K2MgBe2Se4 in C2/m | r2SCAN | hole mass (along b): 0.30 m_e | hole mass (at 3° from the normal to the bc plane): 7.6 m_e | hole mass (at 3° from c): 18 m_e
SrPtO3 in Pnma, orthorhombic | r2SCAN | hole mass (along b): 1.5 m_e | hole mass (along a): 4.0 m_e | hole mass (along c): 5.1 m_e
Ag4SiSe4 in Cm, monoclinic | r2SCAN | hole mass (at 14° from c): 0.94 m_e | hole mass (along b): 1.6 m_e | hole mass (at 14° from the normal to the bc plane): 3.9 m_e
RbTlSbF5 in Cmcm, orthorhombic | r2SCAN | hole mass (along b): 3.0 m_e | hole mass (along c): 5.1 m_e | hole mass (along a): 5.6 m_e
Tl2PrYSe4 in P2/m, monoclinic | r2SCAN+rVV10 | hole mass (normal to the ab plane): 0.18 m_e | hole mass (along b): 0.40 m_e | hole mass (along a): 0.40 m_e
FeTa3(PO4)6 in R3, rhombohedral | r2SCAN+U | hole mass (in the ab plane): 17 m_e | hole mass (along c): 5.7 m_e
ordered NaIn0.5Ga0.5Br2 in P2/m, monoclinic | r2SCAN+rVV10 | hole mass (at 8° from the normal to the ab plane): 0.45 m_e | hole mass (along b): 3.9 m_e | hole mass (at 8° from a): 4.2 m_e
AgGaSnSe4 in I-4, tetragonal | r2SCAN+rVV10 | hole mass (in the ab plane): 0.73 m_e | hole mass (along c): 0.89 m_e
Rb2Tl2Se3 in C2/m, monoclinic | r2SCAN+rVV10 | hole mass (at 28° from the normal to the ab plane): 0.64 m_e | hole mass (along b): 1.0 m_e | hole mass (at 8° from [10−1]): 11 m_e
K3Cu3Nb2Se8 in C2/c, monoclinic | r2SCAN+rVV10 | hole mass (along b): 0.92 m_e | hole mass (at 3° from the normal to the ab plane): 12 m_e | hole mass (at 3° from a): 18 m_e
Ga2Se3 in I41md | r2SCAN+rVV10 | hole mass (in the ab plane): 0.65 m_e | hole mass (along c): 2.2 m_e
KHgCrCl6 in P-31c, trigonal | r2SCAN+U+rVV10 | hole mass (in the ab plane): 16 m_e
ordered K0.5Na0.5GaCl4 in R-3, rhombohedral | r2SCAN+rVV10 | hole mass (in the ab plane): 14 m_e | hole mass (along c): 12 m_e
AgC2N2H4S in P-1, triclinic | r2SCAN+rVV10 | hole mass (at 22° from the normal to the bc plane): 0.80 m_e | hole mass (at 19° from b): 1.4 m_e | hole mass (at 15° from [1−11]): 6.2 m_e
RbLiBeF4 in P63, hexagonal | r2SCAN | hole mass (along c): 5.0 m_e
KNiPaO4 in Imma, orthorhombic | r2SCAN+U | hole mass (along c): 6.2 m_e | hole mass (along a): 12 m_e
FrBi(CO3)2 in C2/c, monoclinic | r2SCAN | hole mass (at 5° from c): 7.0 m_e | hole mass (at 5° from the normal to the bc plane): 11 m_e | hole mass (along b): 36 m_e
TlSn2SbO8 in Cmmm, orthorhombic | r2SCAN | hole mass (along b): 0.54 m_e | hole mass (along c): 2.9 m_e | hole mass (along a): 10 m_e